CrB-type yttrium monosilicide in Cmcm / r²SCAN+D4 / unit cell volume: 172.4 Å³ / number of atoms in the cell: 8
ZrVSe4 in P2/m / rev-vdW-DF2 / unit cell volume (Z = 1): 133.4 Å³
rock-salt tin arsenide / PBE / unit cell volume: 194.8 Å³ / number of atoms in the cell: 8
Li2TaNbO6 in R-3 / PBEsol / unit cell volume (hexagonal axes, 30 atoms): 315.2 Å³ / volume per atom: 10.51 Å³
Co2Sr3O8 in R-3m / r²SCAN+U / unit cell volume (hexagonal axes, Z = 3): 526.1 Å³
In2AgBaGe in Imm2 / HSE06 / unit cell volume (Z = 2): 264.1 Å³ / volume per atom: 26.41 Å³
Ga3NAs2 in P3m1 / LDA / unit cell volume (6 atoms): 109.5 Å³ / volume per atom: 18.25 Å³
In2Y2Se in C2/m / r²SCAN+SOC / unit cell volume: 259.6 Å³ / number of formula units Z: 2
SnHf2BaS6 in Pmn21 / HSEsol / unit cell volume: 456.2 Å³ / number of formula units Z: 2
Pd2ThLiAs2 in P63/mmc / r2SCAN / unit cell volume: 218.9 Å³ / number of formula units Z: 2 / volume per atom: 18.24 Å³
Al4Mn3Si2C2 in C2/c / r2SCAN / unit cell volume: 552.6 Å³ / number of atoms in the cell: 44
Ta6Te3S in Amm2 / vdW-DF3-opt2 / unit cell volume: 432.0 Å³ / number of formula units Z: 2 / volume per atom: 21.60 Å³
Cu5Pt in P4/mmm / BEEF-vdW / unit cell volume (Z = 1): 77.88 Å³
GaZnBaSi2 in I-4m2 / PET-MAD-S 1.6 (machine-learned potential) / unit cell volume (Z = 2): 207.5 Å³
CuNbF8 in P21/c / r²SCAN+rVV10 / unit cell volume: 536.8 Å³ / number of atoms in the cell: 40
1T-palladium diselenide / rev-vdW-DF2 / unit cell volume (3 atoms): 59.76 Å³
Ti4Ru2RhBi2 in I4/mmm / r2SCAN / unit cell volume: 337.0 Å³ / number of formula units Z: 2
Li2H2SbCl in Pm / PET-OMat-S (machine-learned potential) / unit cell volume (6 atoms): 114.6 Å³ / volume per atom: 19.10 Å³
CaSb in P63/mmc / PBEsol / unit cell volume (4 atoms): 126.4 Å³
Cs2Fe2Cl3I3 in Cm / MACE-MPA-0 (machine-learned potential) (remark: doubtful: it relaxed to a cell whose proportions differ from the given one's by over 8%) / unit cell volume: 771.6 Å³ / number of atoms in the cell: 20
Fe2CoPb in F-43m / r2SCAN / unit cell volume (Z = 4): 227.4 Å³
Al2Y3BN6 in P3m1 / PET-MAD-S 1.6 (machine-learned potential) / unit cell volume: 164.3 Å³ / number of formula units Z: 1
AlInSrS4 in P4/nbm / vdW-DF / unit cell volume: 381.5 Å³ / number of formula units Z: 2
GaZn2Nb in P4/mmm / r2SCAN / unit cell volume (Z = 1): 59.88 Å³ / volume per atom: 14.97 Å³